Simulation summary

r²SCAN run on CrNi3P4 (space group #6) finished: volume = 12 Å³/atom
r2SCAN with spin–orbit coupling run on Ca2Ag3TaO6 (space group C2/m) finished: r2SCAN gap with the coupling = 2.23 eV
r²SCAN run on (100) BaRuZn2Ga surface (space group #123), top layer a half layer of BaZn, then RuZnGa finished: surface energy = 1.1 J/m2
HSE06 run on HfAsS (space group #71) finished: computed band gap with spin-orbit coupling = 0.00 eV
r2SCAN shifted to the HSE06 gap run on Li2MnRhO6 (space group C2) finished: computed onset above band gap = 0.23 eV, onset of direct absorption at 10 per μm = 1.69 eV, direct absorption at 589 nm = 52 per μm, efficiency of an ideal solar cell 0.5 μm thick by direct absorption = 24.9 %
r²SCAN run on ScCo4Zn (space group F-43m) finished: volume = 13 Å³/atom
r2SCAN+rVV10 with HSE06 band edges run on Cd2ZnSe2S (space group #36), F-for-Se substitution (FSe) finished: transition level above valence band (+1/-1) = 1.62 eV, transition level below conduction band (+1/-1) = 0.40 eV
r²SCAN run on (010) Pt2PdAl surface (space group #69), top layer a half layer of Pt, then Pt finished: outer atoms move out from slab middle (Pt) = -0.29 Å
r²SCAN run on Cu2ZrTeSeS (space group #12) finished: electron density of states mass = 0.64 m_e, effective density of conduction states at 300 K = 1.3e+19 per cm³, distance to the next conduction band = 0.54 eV, hole mass = 0.48 m_e, hole density of states mass = 0.74 m_e, effective density of valence states at 300 K = 1.6e+19 per cm³
r2SCAN+U+rVV10 run on Mn2(TeO3)Br2 (space group P21/m) finished: electron mass within layers = 1.5 m_e, electron density of states mass = 1.9 m_e, effective density of conduction states at 300 K = 6.5e+19 per cm³, distance to the next conduction band of its spin = 0.22 eV, hole mass = 3.2 m_e, hole mass within layers = 2.6 m_e
PBEsol run on B4N3As (space group #156), (0001) biaxial strain, ε = +2.4% finished: density of states within about 0.2 eV of the Fermi level = 0.163 states/eV per atom, energy relative to the unstrained cell = 6.758 meV/atom, mean in-plane stress, positive in tension = 8.997 GPa
PBEsol run on Mg2HgZnSe4 (space group #82) finished: shear modulus (Hill average) = 17.01 GPa, Young's modulus (Hill average) = 46.03 GPa, highest zone-centre vibration of the computed cell = 297.3 cm⁻¹, energy of mixing from Hg3ZnSe4 and Mg3ZnSe4 in the I-42m structure = 3.846 meV/atom, Poisson's ratio (Hill average) = 0.353, longitudinal speed of sound in a polycrystal = 3.846 km/s
PBEsol run on MgIr2P2 (space group #154) finished: bulk modulus = 160 GPa
r2SCAN+rVV10 with HSE06 band edges run on I41md NbP(101) on I4/mcm TlSe(110) (remark: this method failed a lab check: a barrier's change between two metals on one substrate) finished: electron barrier = 0.38 eV, hole barrier = 0.14 eV
HSE06 run on BaNb2Te4 (space group #57) finished: volume = 31 Å³/atom
r²SCAN run on CaCoIrSi2 (space group #119) finished: superconducting temperature at other mu star (0.10) = 0.00 K, superconducting temperature at other mu star (0.16) = 0.00 K
r²SCAN run on HfxY1−xIrGe (x = 0.25) (space group #62), disordered solid solution finished: energy of formation = -1.0 eV/atom
WC run on Ti3Ru (space group Fm-3m) finished: net moment = 0.5 μB/atom
r²SCAN run on BaPr2CuO5 (space group #127) finished: energy of formation = -2.8 eV/atom
r²SCAN run on LaMgAl4 (space group #191) finished: wavelength (dip in reflectance) = 510 nm, reflectance (dip in reflectance) = 61 %
r2SCAN-L run on MgCu2ZnO4 (space group Pmm2), Pmm2 order with 100% unlike pairs finished: density of states within about 0.4 eV of the Fermi level = 0.300 states/eV per atom
r²SCAN run on Li2LuAlO4 (space group #121) finished: mean electron mass = 0.43 m_e
r²SCAN run on (10-1) Hf6C5 surface (space group #12) finished: surface energy = 2.0 J/m2
r2SCAN+rVV10 run on Cs2Cd3Te4 (space group Ibam), temperature: 300 finished: lattice thermal conductivity along c at 300 K by the Boltzmann equation in r2SCAN = 0.45 W/(m K)
r²SCAN run on SrNi2Ir3 (space group #191) finished: states at the Fermi level = 0.94 per eV per atom
r2SCAN+U run on wolframite-type NiMoO4 (space group P2/c), (001) surface, ending in O over O finished: surface energy = 1.0 J/m2
r²SCAN run on NaBe2Ni7ScAl12O36 (space group #174) (remark: the magnetic order is undecided) finished: net moment = 0.1 μB/atom
r²SCAN run on Ta3B2 (space group #127) finished: volume = 13 Å³/atom
r2SCAN+rVV10 run on film of tungsten(110) on TiO2-ended strontium titanate (001) (remark: this method failed a lab check: a work of adhesion's change between two substrates) finished: work of separation = 2.17 J/m², work of adhesion (at most twice the metal's surface energy) = 2.17 J/m², contact angle = 116 degrees
r2SCAN+rVV10 run on C10H16Cu3N10Zn (space group #2) finished: other spins edge below the valence band top = 0.38 eV, other spins edge above the conduction band bottom = 1.27 eV
PBEsol run on Zr4RhCu (space group #65) finished: computed band gap = 0.0 eV
r²SCAN run on Pd5AuSb (space group P4/mmm) finished: bulk modulus = 155 GPa